Computed values

crystal, space group, system, method, result
W2Mn3Si, P63/mmc, -, r2SCAN+DMFT at 600 K with a fixed double counting, resistivity's change with a tenth of the assumed scattering rate 22 %; paramagnet's electronic thermal conductivity at 600 K by DMFT 18.0 W/(m K)
D019 Fe₃Sn, -, "j: 0.55, double counting: fixed, bands: r2scan, kelvin: 600", r2SCAN+DMFT at 600 K with J = 0.55 eV and a fixed double counting, resistivity's change with a tenth of the assumed scattering rate 15 %; paramagnet's power factor at 600 K by DMFT 0.0 μW/(cm K²); paramagnet's electronic thermal conductivity at 600 K by DMFT 14.0 W/(m K)